| Crystal | Space group | Case | Method | Remark | Result |
|---|---|---|---|---|---|
| orthorhombic LiCr3O8 | #58 | - | HSE06 | - | computed energy gap 3.32 eV |
| hexagonal La3MgAlS7 | #173 | holes | r2SCAN with spin–orbit coupling | - | maximum power factor per unit relaxation time (PF/τ) at 300 K 6.7 ×10¹⁰ W/(m K² s); maximum power factor per unit relaxation time (PF/τ) at 600 K 17 ×10¹⁰ W/(m K² s); maximum power factor per unit relaxation time (PF/τ) at 900 K 23 ×10¹⁰ W/(m K² s) |
| monoclinic CaPu(PO4)2 | #12 | - | r²SCAN | - | computed energy gap 1.26 eV |
| cubic LaPtAuIn | #216 | - | r²SCAN | - | imaginary part of the interband dielectric function at 0.5 eV 65; imaginary part of the interband dielectric function at 0.75 eV 43; imaginary part of the interband dielectric function at 1 eV 35; imaginary part of the interband dielectric function at 1.25 eV 22; imaginary part of the interband dielectric function at 1.5 eV 11; imaginary part of the interband dielectric function at 2 eV 6.0 |
| LaCd(100)/gallium selenide (0001) [P63/mmc] stack, lattice match 2 | - | - | r2SCAN+rVV10 | this method failed a lab check: work of separation | work of separation W_sep 1.97 J m-2 |
| cubic tungsten trioxide | #221 | +1.2% (111) biaxial strain | SevenNet-l3i5 (machine-learned potential) | - | frequency of the lowest Γ-point optical mode (negative values denote imaginary frequencies) -131.5 cm^-1 |
| monoclinic PbFe2I8 | #12 | - | r2SCAN+U+rVV10 | - | average Pb Bader charge 1.01 e; average Fe Bader charge 1.14 e; average I Bader charge -0.41 e |
| tetragonal TiV2Mo5 | #139 | - | r²SCAN | - | 3d orbital population per Ti atom (occupied states) 2.9; DOS-weighted average of E − EF over occupied Ti 3d states -1.57 eV; 3d orbital population per V atom (occupied states) 3.8; DOS-weighted average of E − EF over occupied V 3d states -1.54 eV; 4d orbital population per Mo atom (occupied states) 5.3; DOS-weighted average of E − EF over occupied Mo 4d states -2.22 eV |
| tetragonal Y4ScAl5 | #123 | - | AM05 | doubtful: it includes the strain energy of another functional's geometry | E_form -0.42 eV per atom |
| orthorhombic Y3Cu4Zn2 | #38 | - | r²SCAN | - | rigidity modulus 31.0 GPa; elastic modulus 83.0 GPa; Poisson's ratio (μ) 0.34; ρ 6.59 g/cm^3; bulk modulus of elasticity 85.6 GPa; universal elastic anisotropy index 0.47 |
| BaZn3ScGaO7 | P63mc | - | r²SCAN | signs depend on the cell's orientation | piezoelectric constant e15 -1.05 C m⁻²; piezoelectric constant e31 -0.73 C m⁻²; piezoelectric constant e33 0.72 C m⁻² |
| Ca4Sb2O(001) covered by argon(100) | - | - | r2SCAN+rVV10 with HSE06 band edges | - | valence band offset (Ar relative to Ca4Sb2O) -7.41 eV; conduction band offset (Ar relative to Ca4Sb2O) 1.64 eV |